With r2SCAN shifted to the HSE06 gap + SOC, we obtain for orthorhombic KTl in Cmce an index of refraction along a at a wavelength of 589 nm of 2.11, a refractive index for 589 nm light polarised parallel to the b-axis of 2.24 and an index of refraction along c at a wavelength of 589 nm of 2.65. Calculations on orthorhombic BiAlS₃ in Ama2 with r2SCAN+rVV10 shifted to the HSE06 gap yield an index of refraction along a at a wavelength of 589 nm of 2.88, a refractive index for 589 nm light polarised parallel to the b-axis of 2.81 and an index of refraction along c at a wavelength of 589 nm of 2.86. With r2SCAN+U shifted to the HSE06 gap, we obtain for trigonal CoPtF₆ in P3̄1c a n⊥c (λ = 589 nm) of 1.84 and an index of refraction along c at a wavelength of 589 nm of 1.88. Calculations on monoclinic C₁₄H₁₂ClCoN₁₁ in P2₁ with r2SCAN+rVV10 shifted to the HSE06 gap yield a refractive index at 589 nm at 46° to the c axis of 1.75, a n (λ = 589 nm, E at 25° to a) of 1.77 and a refractive index for 589 nm light polarised parallel to the b-axis of 1.81. Calculations on monoclinic CsPmMgTe₃ in P2₁/m with r2SCAN+rVV10 shifted to the HSE06 gap yield a refractive index at 589 nm at 31° to the c axis of 2.46, a n (λ = 589 nm, E at 50° to a) of 2.67 and a refractive index for 589 nm light polarised parallel to the b-axis of 2.71. Calculations on orthorhombic RuBr₂Cl₂ in Cmmm with r2SCAN+rVV10 shifted to the HSE06 gap yield an index of refraction along a at a wavelength of 589 nm of 3.26, a refractive index for 589 nm light polarised parallel to the b-axis of 2.76 and an index of refraction along c at a wavelength of 589 nm of 3.04. With r2SCAN+U shifted to the HSE06 gap, we obtain for triclinic CsSn₂VF₈ in P1̄ a n (λ = 589 nm, E at 39° to a) of 1.61, a refractive index n at 41° from [010] (λ = 589 nm) of 1.68 and an index of refraction at 589 nm almost perpendicular to the ab-plane of 1.69. With r2SCAN+rVV10 shifted to the HSE06 gap, we obtain for monoclinic Li₂Sr₅Cl₁₂ in C2/m a refractive index for 589 nm light polarised parallel to the b-axis of 1.68, a refractive index (589 nm, nearly ⊥ bc plane) of 1.70 and a refractive index at 589 nm at 9° to the c axis of 1.70. With r2SCAN+U shifted to the HSE06 gap, we obtain for triclinic LiMn(CO₃)₂ in P1̄ a refractive index at 589 nm at 42° to the c axis of 1.65, a refractive index n at 55° from [010] (λ = 589 nm) of 1.98 and a n (λ = 589 nm, E at 21° to a) of 2.14. Calculations on triclinic C₁₉H₁₈OS in P1̄ with r2SCAN+rVV10 shifted to the HSE06 gap yield a refractive index n at 45° from [010] (λ = 589 nm) of 1.62, a refractive index at 589 nm at 41° to the c axis of 2.01 and a n (λ = 589 nm, E at 43° to a) of 2.32. Calculations on trigonal CaNpZrO₆ in P3̄1c with r2SCAN shifted to the HSE06 gap yield a n⊥c (λ = 589 nm) of 2.13 and an index of refraction along c at a wavelength of 589 nm of 1.90. Calculations on C8H10N2O3 in Cc with r2SCAN+rVV10 shifted to the HSE06 gap yield a refractive index for 589 nm light polarised parallel to the b-axis of 1.65, a refractive index at 589 nm at 3° to the c axis of 1.68 and a refractive index (589 nm, nearly ⊥ bc plane) of 2.17.